Calculated properties

1. KAtO3 (R3m): r²SCAN average volume per atom 16.8 Å^3/atom